SrNa₂AsH [P4/mmm, no. 123] by HSE06 hybrid DFT → calculated band gap E_g 1.07 eV
Co₁₁Ir [P-62m, no. 189] by DFT (PBEsol) → calculated band gap E_g 0.00 eV
LaPd4Bi4 [I4/m] by r2SCAN+rVV10 → calculated band gap E_g 0.00 eV
PbAlZn₄Y₄ [P4/m, no. 83], -2.4% biaxial strain in the (100) plane by HSE06 hybrid DFT → calculated band gap E_g 0.00 eV
NaLiO2 [P63/mmc], (11-20) surface, 6.6 Å film by WC → calculated band gap E_g 1.83 eV
CsNaLiSb [P21/m] by DD-r2SCANH → calculated band gap E_g 1.74 eV
ZrS₂I₂ [P-1, no. 2] by HISS → calculated band gap E_g 2.50 eV
BaTi₀.₃₈₁Zr₀.₆₁₉O₃ [Pm-3m, no. 221], random alloy by HSE06 hybrid DFT → calculated band gap E_g 4.15 eV